DFT results

Within DFT-r2SCAN, SrMnSbF (P4/nmm, tetragonal) is found to have a K0 of 50 GPa.